{"formula": "beta-Sr2SiO4", "case": "electrons as charge carriers", "xc": "HSE06 + SOC", "Seebeck coefficient at 600 K (doping 1e+18 per cm³) [μV/K]": -474, "Seebeck coefficient at 600 K (doping 1e+19 per cm³) [μV/K]": -279, "Seebeck coefficient at 600 K (doping 1e+20 per cm³) [μV/K]": -110}
{"formula": "OsSi2", "sg": "C2/m", "case": "electrons", "xc": "HSE06 + SOC", "Seebeck coefficient at 600 K (doping 1e+18 per cm³) [μV/K]": 64, "Seebeck coefficient at 600 K (doping 1e+19 per cm³) [μV/K]": -52, "Seebeck coefficient at 600 K (doping 1e+20 per cm³) [μV/K]": -193, "Seebeck coefficient at 600 K (doping 1e+21 per cm³) [μV/K]": -63}
{"formula": "spinel CdAl2S4", "case": "electrons as charge carriers", "xc": "HSE06 + SOC", "Seebeck coefficient at 600 K (doping 1e+18 per cm³) [μV/K]": -576, "Seebeck coefficient at 600 K (doping 1e+19 per cm³) [μV/K]": -380, "Seebeck coefficient at 600 K (doping 1e+20 per cm³) [μV/K]": -196, "Seebeck coefficient at 600 K (doping 1e+21 per cm³) [μV/K]": -67}
{"formula": "RhIn3", "sg": "P4_2/mnm", "case": "electrons as charge carriers", "xc": "r²SCAN + SOC", "remark": "The undoped crystal's own electrons and holes change the coefficient by 10 μV/K or more up to 10²¹ per cm³ at 300 K, up to 10²¹ at 600 K and up to 10²¹ at 900 K, and the second set's often at heavier doping and lower temperature too. Those values, of which some even have their sign reversed, hang on the overlap, and on giving electrons and holes the same relaxation time. HSE06 gives these bands no gap", "Seebeck coefficient at 600 K (doping 1e+18 per cm³) [μV/K]": -6, "Seebeck coefficient at 600 K (doping 1e+19 per cm³) [μV/K]": -6, "Seebeck coefficient at 600 K (doping 1e+20 per cm³) [μV/K]": -6, "Seebeck coefficient at 600 K (doping 1e+21 per cm³) [μV/K]": -7}
{"formula": "Ba8Bi4O17", "sg": "P1", "case": "hole transport", "xc": "HSE06 + SOC", "Seebeck coefficient at 600 K (doping 1e+18 per cm³) [μV/K]": 540, "Seebeck coefficient at 600 K (doping 1e+19 per cm³) [μV/K]": 341, "Seebeck coefficient at 600 K (doping 1e+20 per cm³) [μV/K]": 145}
{"formula": "Cu3VTe2S2", "sg": "Cmm2", "case": "holes", "xc": "r²SCAN + SOC", "remark": "The undoped crystal's own electrons and holes change the coefficient by 10 μV/K or more up to 10¹⁸ per cm³ at 600 K and up to 10¹⁹ at 900 K, and the second set's often at heavier doping and lower temperature too. Those values hang on the gap, and on giving electrons and holes the same relaxation time. r2SCAN usually makes a gap too narrow", "Seebeck coefficient at 600 K (doping 1e+18 per cm³) [μV/K]": 498, "Seebeck coefficient at 600 K (doping 1e+19 per cm³) [μV/K]": 330, "Seebeck coefficient at 600 K (doping 1e+20 per cm³) [μV/K]": 170, "Seebeck coefficient at 600 K (doping 1e+21 per cm³) [μV/K]": 84}
{"formula": "ScIrF6", "sg": "R-3", "case": "electrons as charge carriers", "xc": "r²SCAN + SOC", "Seebeck coefficient at 600 K (doping 1e+18 per cm³) [μV/K]": -795, "Seebeck coefficient at 600 K (doping 1e+19 per cm³) [μV/K]": -597, "Seebeck coefficient at 600 K (doping 1e+20 per cm³) [μV/K]": -398, "Seebeck coefficient at 600 K (doping 1e+21 per cm³) [μV/K]": -200}
{"formula": "InSiP3", "sg": "Pnma", "case": "hole transport", "xc": "HSE06 + SOC", "Seebeck coefficient at 600 K (doping 1e+18 per cm³) [μV/K]": 365, "Seebeck coefficient at 600 K (doping 1e+19 per cm³) [μV/K]": 338, "Seebeck coefficient at 600 K (doping 1e+20 per cm³) [μV/K]": 152}
{"formula": "SnF3", "sg": "Fm-3m", "case": "electrons", "xc": "r²SCAN + SOC", "Seebeck coefficient at 600 K (doping 1e+18 per cm³) [μV/K]": -620, "Seebeck coefficient at 600 K (doping 1e+19 per cm³) [μV/K]": -422, "Seebeck coefficient at 600 K (doping 1e+20 per cm³) [μV/K]": -230, "Seebeck coefficient at 600 K (doping 1e+21 per cm³) [μV/K]": -79}
{"formula": "tetragonal scheelite BiVO4", "case": "hole transport", "xc": "r²SCAN + SOC", "Seebeck coefficient at 600 K (doping 1e+18 per cm³) [μV/K]": 765, "Seebeck coefficient at 600 K (doping 1e+19 per cm³) [μV/K]": 567, "Seebeck coefficient at 600 K (doping 1e+20 per cm³) [μV/K]": 369, "Seebeck coefficient at 600 K (doping 1e+21 per cm³) [μV/K]": 174}
{"formula": "ZrSnO3", "sg": "R-3", "case": "hole transport", "xc": "r²SCAN + SOC", "Seebeck coefficient at 600 K (doping 1e+18 per cm³) [μV/K]": 520, "Seebeck coefficient at 600 K (doping 1e+19 per cm³) [μV/K]": 324, "Seebeck coefficient at 600 K (doping 1e+20 per cm³) [μV/K]": 145, "Seebeck coefficient at 600 K (doping 1e+21 per cm³) [μV/K]": 38}
{"formula": "Y3CuSnS7", "sg": "P63", "case": "holes", "xc": "HSE06 + SOC", "Seebeck coefficient at 600 K (doping 1e+18 per cm³) [μV/K]": 651, "Seebeck coefficient at 600 K (doping 1e+19 per cm³) [μV/K]": 453, "Seebeck coefficient at 600 K (doping 1e+20 per cm³) [μV/K]": 259, "Seebeck coefficient at 600 K (doping 1e+21 per cm³) [μV/K]": 88}
{"formula": "CsGaS2-mC16", "case": "electrons as charge carriers", "xc": "HSE06 + SOC", "Seebeck coefficient at 600 K (doping 1e+18 per cm³) [μV/K]": -652, "Seebeck coefficient at 600 K (doping 1e+19 per cm³) [μV/K]": -456, "Seebeck coefficient at 600 K (doping 1e+21 per cm³) [μV/K]": -105}
{"formula": "B1 PbTe", "case": "electrons as charge carriers", "xc": "HSE06 + SOC", "Seebeck coefficient at 600 K (doping 1e+18 per cm³) [μV/K]": -124, "Seebeck coefficient at 600 K (doping 1e+19 per cm³) [μV/K]": -177, "Seebeck coefficient at 600 K (doping 1e+20 per cm³) [μV/K]": -81}
{"formula": "Ag2TiTeO6", "sg": "R3", "case": "holes", "xc": "HSE06 + SOC", "Seebeck coefficient at 600 K (doping 1e+18 per cm³) [μV/K]": 823, "Seebeck coefficient at 600 K (doping 1e+19 per cm³) [μV/K]": 625, "Seebeck coefficient at 600 K (doping 1e+20 per cm³) [μV/K]": 426, "Seebeck coefficient at 600 K (doping 1e+21 per cm³) [μV/K]": 228}
{"formula": "SrCdBi2", "sg": "I4/mmm", "case": "hole transport", "xc": "HSE06 + SOC", "Seebeck coefficient at 600 K (doping 1e+18 per cm³) [μV/K]": -91, "Seebeck coefficient at 600 K (doping 1e+19 per cm³) [μV/K]": -90, "Seebeck coefficient at 600 K (doping 1e+20 per cm³) [μV/K]": -76, "Seebeck coefficient at 600 K (doping 1e+21 per cm³) [μV/K]": 53}
{"formula": "Sr3Al3Ge2SbO14", "sg": "P321", "case": "hole transport", "xc": "r²SCAN + SOC", "remark": "The holes are so heavy that they may hop rather than move in bands, which the calculation assumes", "Seebeck coefficient at 600 K (doping 1e+18 per cm³) [μV/K]": 814, "Seebeck coefficient at 600 K (doping 1e+19 per cm³) [μV/K]": 616, "Seebeck coefficient at 600 K (doping 1e+20 per cm³) [μV/K]": 417, "Seebeck coefficient at 600 K (doping 1e+21 per cm³) [μV/K]": 221}
{"formula": "K2Pt(IO3)6", "sg": "R-3", "case": "electrons as charge carriers", "xc": "HSE06 + SOC", "remark": "The electrons are so heavy that they may hop rather than move in bands, which the calculation assumes", "Seebeck coefficient at 600 K (doping 1e+18 per cm³) [μV/K]": -802, "Seebeck coefficient at 600 K (doping 1e+19 per cm³) [μV/K]": -604, "Seebeck coefficient at 600 K (doping 1e+20 per cm³) [μV/K]": -406, "Seebeck coefficient at 600 K (doping 1e+21 per cm³) [μV/K]": -210}
{"formula": "SrIrP", "sg": "P213", "case": "electrons", "xc": "r²SCAN + SOC", "remark": "The undoped crystal's own electrons and holes change the coefficient by 10 μV/K or more up to 10²¹ per cm³ at 300 K, up to 10²¹ at 600 K and up to 10²¹ at 900 K, and the second set's often at heavier doping and lower temperature too. Those values, of which some even have their sign reversed, hang on the overlap, and on giving electrons and holes the same relaxation time. r2SCAN can close a real gap. HSE06 gives these bands no gap", "Seebeck coefficient at 600 K (doping 1e+18 per cm³) [μV/K]": 6, "Seebeck coefficient at 600 K (doping 1e+19 per cm³) [μV/K]": 6, "Seebeck coefficient at 600 K (doping 1e+20 per cm³) [μV/K]": 6, "Seebeck coefficient at 600 K (doping 1e+21 per cm³) [μV/K]": 5}
{"formula": "NaTbSe2", "sg": "R-3m", "case": "hole transport", "xc": "r²SCAN + SOC", "Seebeck coefficient at 600 K (doping 1e+18 per cm³) [μV/K]": 607, "Seebeck coefficient at 600 K (doping 1e+19 per cm³) [μV/K]": 411, "Seebeck coefficient at 600 K (doping 1e+20 per cm³) [μV/K]": 231, "Seebeck coefficient at 600 K (doping 1e+21 per cm³) [μV/K]": 89}
{"formula": "Ba3Se2S", "sg": "P-3m1", "case": "holes", "xc": "r²SCAN + SOC", "Seebeck coefficient at 600 K (doping 1e+18 per cm³) [μV/K]": 677, "Seebeck coefficient at 600 K (doping 1e+19 per cm³) [μV/K]": 480, "Seebeck coefficient at 600 K (doping 1e+20 per cm³) [μV/K]": 290, "Seebeck coefficient at 600 K (doping 1e+21 per cm³) [μV/K]": 135}
{"formula": "NH4BeF3", "sg": "P21/c", "case": "holes", "xc": "HSE06 + SOC", "remark": "The holes are so heavy that they may hop rather than move in bands, which the calculation assumes", "Seebeck coefficient at 600 K (doping 1e+18 per cm³) [μV/K]": 858, "Seebeck coefficient at 600 K (doping 1e+19 per cm³) [μV/K]": 660, "Seebeck coefficient at 600 K (doping 1e+20 per cm³) [μV/K]": 461, "Seebeck coefficient at 600 K (doping 1e+21 per cm³) [μV/K]": 263}
{"formula": "Sc3O3(PO4)", "sg": "R3m", "case": "hole transport", "xc": "HSE06 + SOC", "Seebeck coefficient at 600 K (doping 1e+18 per cm³) [μV/K]": 811, "Seebeck coefficient at 600 K (doping 1e+19 per cm³) [μV/K]": 613, "Seebeck coefficient at 600 K (doping 1e+20 per cm³) [μV/K]": 415, "Seebeck coefficient at 600 K (doping 1e+21 per cm³) [μV/K]": 219}
{"formula": "BaSr2AsN", "sg": "P4/mmm", "case": "holes", "xc": "HSE06 + SOC", "Seebeck coefficient at 600 K (doping 1e+18 per cm³) [μV/K]": 473, "Seebeck coefficient at 600 K (doping 1e+19 per cm³) [μV/K]": 340, "Seebeck coefficient at 600 K (doping 1e+20 per cm³) [μV/K]": 174, "Seebeck coefficient at 600 K (doping 1e+21 per cm³) [μV/K]": 83}
{"formula": "Sr3Ga2As4", "sg": "C2/c", "case": "hole transport", "xc": "r²SCAN + SOC", "Seebeck coefficient at 600 K (doping 1e+18 per cm³) [μV/K]": 467, "Seebeck coefficient at 600 K (doping 1e+19 per cm³) [μV/K]": 274, "Seebeck coefficient at 600 K (doping 1e+20 per cm³) [μV/K]": 116, "Seebeck coefficient at 600 K (doping 1e+21 per cm³) [μV/K]": 43}
{"formula": "AsS2", "sg": "C2", "case": "hole transport", "xc": "HSE06 + SOC", "Seebeck coefficient at 600 K (doping 1e+18 per cm³) [μV/K]": 649, "Seebeck coefficient at 600 K (doping 1e+19 per cm³) [μV/K]": 451, "Seebeck coefficient at 600 K (doping 1e+20 per cm³) [μV/K]": 259, "Seebeck coefficient at 600 K (doping 1e+21 per cm³) [μV/K]": 101}
{"formula": "Ba2BiScO5", "sg": "Cmc2_1", "case": "electrons as charge carriers", "xc": "r²SCAN + SOC", "Seebeck coefficient at 600 K (doping 1e+18 per cm³) [μV/K]": -679, "Seebeck coefficient at 600 K (doping 1e+19 per cm³) [μV/K]": -481, "Seebeck coefficient at 600 K (doping 1e+20 per cm³) [μV/K]": -284, "Seebeck coefficient at 600 K (doping 1e+21 per cm³) [μV/K]": -99}
{"formula": "Ga4GeSb2Se", "sg": "I-42m", "case": "electrons as charge carriers", "xc": "r²SCAN + SOC", "remark": "The undoped crystal's own electrons and holes change the coefficient by 10 μV/K or more up to 10¹⁸ per cm³ at 600 K and up to 10¹⁹ at 900 K, and the second set's often at heavier doping and lower temperature too. Those values hang on the gap, and on giving electrons and holes the same relaxation time. r2SCAN usually makes a gap too narrow. HSE06 gives these bands a gap of 0.58 eV", "Seebeck coefficient at 600 K (doping 1e+18 per cm³) [μV/K]": -245, "Seebeck coefficient at 600 K (doping 1e+19 per cm³) [μV/K]": -212, "Seebeck coefficient at 600 K (doping 1e+20 per cm³) [μV/K]": -88}
{"formula": "K2CuP", "sg": "Cmcm", "case": "hole transport", "xc": "HSE06 + SOC", "Seebeck coefficient at 600 K (doping 1e+18 per cm³) [μV/K]": 728, "Seebeck coefficient at 600 K (doping 1e+19 per cm³) [μV/K]": 530, "Seebeck coefficient at 600 K (doping 1e+20 per cm³) [μV/K]": 336, "Seebeck coefficient at 600 K (doping 1e+21 per cm³) [μV/K]": 163}
{"formula": "Na2UTe2O10", "sg": "C2/m", "case": "hole transport", "xc": "r²SCAN + SOC", "remark": "The holes are so heavy that they may hop rather than move in bands, which the calculation assumes", "Seebeck coefficient at 600 K (doping 1e+18 per cm³) [μV/K]": 808, "Seebeck coefficient at 600 K (doping 1e+19 per cm³) [μV/K]": 609, "Seebeck coefficient at 600 K (doping 1e+20 per cm³) [μV/K]": 411, "Seebeck coefficient at 600 K (doping 1e+21 per cm³) [μV/K]": 215}
{"formula": "YAG (Y3Al5O12)", "case": "hole transport", "xc": "HSE06", "Seebeck coefficient at 600 K (doping 1e+18 per cm³) [μV/K]": 771, "Seebeck coefficient at 600 K (doping 1e+19 per cm³) [μV/K]": 573, "Seebeck coefficient at 600 K (doping 1e+20 per cm³) [μV/K]": 375, "Seebeck coefficient at 600 K (doping 1e+21 per cm³) [μV/K]": 184}
{"formula": "Ag2SiTe2Se", "sg": "Cmc21", "case": "electrons", "xc": "r²SCAN + SOC", "remark": "The undoped crystal's own electrons and holes change the coefficient by 10 μV/K or more up to 10¹⁸ per cm³ at 900 K, and the second set's often at heavier doping and lower temperature too. Those values hang on the gap, and on giving electrons and holes the same relaxation time. r2SCAN usually makes a gap too narrow. HSE06 gives these bands a gap of 1.03 eV", "Seebeck coefficient at 600 K (doping 1e+18 per cm³) [μV/K]": -388, "Seebeck coefficient at 600 K (doping 1e+19 per cm³) [μV/K]": -217, "Seebeck coefficient at 600 K (doping 1e+20 per cm³) [μV/K]": -137, "Seebeck coefficient at 600 K (doping 1e+21 per cm³) [μV/K]": -78}